First-principles data

When Ca4MgAu5 [P4/mmm] is calculated with DFT (r2SCAN), the unscreened plasma frequency is 6.21 eV, the rms Fermi velocity ⟨v_F²⟩^(1/2) is 7.39 ×10⁵ m/s, the ρ0λ product is 10.7 ×10⁻¹⁶ Ω m², the lowest Drude plasma frequency is 6.12 eV, the ħω_p (max) is 6.26 eV and the resistivity–mean free path product along the best axis is 10.6 ×10⁻¹⁶ Ω m².
We ran DFT (r2SCAN) on AlRuU [No. 189] and found that its unscreened plasma frequency is 2.48 eV, its rms Fermi velocity ⟨v_F²⟩^(1/2) is 2.07 ×10⁵ m/s, its ρ0λ product is 19.6 ×10⁻¹⁶ Ω m², its lowest Drude plasma frequency is 2.27 eV, its ħω_p (max) is 2.83 eV and its resistivity–mean free path product along the best axis is 13.8 ×10⁻¹⁶ Ω m².
When GaIrSr3 [No. 59] is calculated with DFT (r2SCAN), the unscreened plasma frequency is 2.95 eV, the rms Fermi velocity ⟨v_F²⟩^(1/2) is 4.25 ×10⁵ m/s, the ρ0λ product is 26.3 ×10⁻¹⁶ Ω m², the lowest Drude plasma frequency is 1.60 eV, the ħω_p (max) is 3.55 eV and the resistivity–mean free path product along the best axis is 19.3 ×10⁻¹⁶ Ω m².
We ran DFT (r2SCAN) on GaPt6Zr [No. 123] and found that its unscreened plasma frequency is 3.64 eV, its rms Fermi velocity ⟨v_F²⟩^(1/2) is 4.03 ×10⁵ m/s, its ρ0λ product is 16.8 ×10⁻¹⁶ Ω m², its lowest Drude plasma frequency is 3.61 eV, its ħω_p (max) is 3.71 eV and its resistivity–mean free path product along the best axis is 16.1 ×10⁻¹⁶ Ω m².
When Zr7Co2Pd2 [Imm2] is calculated with DFT (r2SCAN), the unscreened plasma frequency is 2.29 eV, the rms Fermi velocity ⟨v_F²⟩^(1/2) is 2.09 ×10⁵ m/s, the ρ0λ product is 21.8 ×10⁻¹⁶ Ω m², the lowest Drude plasma frequency is 1.58 eV, the ħω_p (max) is 3.27 eV and the resistivity–mean free path product along the best axis is 12.0 ×10⁻¹⁶ Ω m².
When Cu2LaNi3 [No. 191] is calculated with DFT (r2SCAN), the unscreened plasma frequency is 3.73 eV, the rms Fermi velocity ⟨v_F²⟩^(1/2) is 3.69 ×10⁵ m/s, the ρ0λ product is 14.0 ×10⁻¹⁶ Ω m², the lowest Drude plasma frequency is 3.15 eV, the ħω_p (max) is 4.67 eV and the resistivity–mean free path product along the best axis is 10.4 ×10⁻¹⁶ Ω m².
We ran r2SCAN+rVV10 on BBaFe [No. 129] and found that its unscreened plasma frequency is 1.94 eV, its rms Fermi velocity ⟨v_F²⟩^(1/2) is 2.29 ×10⁵ m/s, its ρ0λ product is 32.1 ×10⁻¹⁶ Ω m², its lowest Drude plasma frequency is 0.62 eV, its ħω_p (max) is 2.34 eV and its resistivity–mean free path product along the best axis is 22.4 ×10⁻¹⁶ Ω m².
When B2Hf2Ru5Zr [No. 127] is calculated with DFT (r2SCAN), the unscreened plasma frequency is 3.41 eV, the rms Fermi velocity ⟨v_F²⟩^(1/2) is 3.28 ×10⁵ m/s, the ρ0λ product is 15.2 ×10⁻¹⁶ Ω m², the lowest Drude plasma frequency is 3.06 eV, the ħω_p (max) is 4.03 eV and the resistivity–mean free path product along the best axis is 11.1 ×10⁻¹⁶ Ω m².
We ran DFT (r2SCAN) on ScTi5N4 [C2/m] and found that its unscreened plasma frequency is 3.03 eV, its rms Fermi velocity ⟨v_F²⟩^(1/2) is 3.21 ×10⁵ m/s, its ρ0λ product is 18.0 ×10⁻¹⁶ Ω m², its lowest Drude plasma frequency is 2.21 eV, its ħω_p (max) is 3.92 eV and its resistivity–mean free path product along the best axis is 10.7 ×10⁻¹⁶ Ω m².
When Al3Cu7Y2 [No. 10] is calculated with DFT (r2SCAN), the unscreened plasma frequency is 4.79 eV, the rms Fermi velocity ⟨v_F²⟩^(1/2) is 5.77 ×10⁵ m/s, the ρ0λ product is 13.2 ×10⁻¹⁶ Ω m², the lowest Drude plasma frequency is 4.19 eV, the ħω_p (max) is 5.44 eV and the resistivity–mean free path product along the best axis is 10.3 ×10⁻¹⁶ Ω m².
When VCrIrPt [Pmmm] is calculated with DFT (r2SCAN), the unscreened plasma frequency is 5.28 eV, the rms Fermi velocity ⟨v_F²⟩^(1/2) is 4.39 ×10⁵ m/s, the ρ0λ product is 9.10 ×10⁻¹⁶ Ω m², the lowest Drude plasma frequency is 4.82 eV, the ħω_p (max) is 6.08 eV and the resistivity–mean free path product along the best axis is 6.98 ×10⁻¹⁶ Ω m².
We ran DFT (r2SCAN) on IrNbPtW [No. 47] and found that its unscreened plasma frequency is 6.57 eV, its rms Fermi velocity ⟨v_F²⟩^(1/2) is 7.66 ×10⁵ m/s, its ρ0λ product is 9.13 ×10⁻¹⁶ Ω m², its lowest Drude plasma frequency is 6.35 eV, its ħω_p (max) is 6.68 eV and its resistivity–mean free path product along the best axis is 8.75 ×10⁻¹⁶ Ω m².
We ran DFT (r2SCAN) on Al5Pd6Sc [No. 65] and found that its unscreened plasma frequency is 5.54 eV, its rms Fermi velocity ⟨v_F²⟩^(1/2) is 7.12 ×10⁵ m/s, its ρ0λ product is 11.8 ×10⁻¹⁶ Ω m², its lowest Drude plasma frequency is 5.17 eV, its ħω_p (max) is 6.17 eV and its resistivity–mean free path product along the best axis is 9.99 ×10⁻¹⁶ Ω m².
We ran DFT (r2SCAN) on C2Ca2Ni [No. 15] and found that its unscreened plasma frequency is 2.98 eV, its rms Fermi velocity ⟨v_F²⟩^(1/2) is 3.39 ×10⁵ m/s, its ρ0λ product is 22.4 ×10⁻¹⁶ Ω m², its lowest Drude plasma frequency is 1.65 eV, its ħω_p (max) is 4.56 eV and its resistivity–mean free path product along the best axis is 10.3 ×10⁻¹⁶ Ω m².
When YHfIn [P4/nmm] is calculated with DFT (r2SCAN), the unscreened plasma frequency is 2.82 eV, the rms Fermi velocity ⟨v_F²⟩^(1/2) is 3.73 ×10⁵ m/s, the ρ0λ product is 23.9 ×10⁻¹⁶ Ω m², the lowest Drude plasma frequency is 1.02 eV, the ħω_p (max) is 3.37 eV and the resistivity–mean free path product along the best axis is 16.7 ×10⁻¹⁶ Ω m².
When CoPd5Te [P4/mmm] is calculated with DFT (r2SCAN), the unscreened plasma frequency is 2.77 eV, the rms Fermi velocity ⟨v_F²⟩^(1/2) is 3.69 ×10⁵ m/s, the ρ0λ product is 27.2 ×10⁻¹⁶ Ω m², the lowest Drude plasma frequency is 2.63 eV, the ħω_p (max) is 3.04 eV and the resistivity–mean free path product along the best axis is 26.2 ×10⁻¹⁶ Ω m².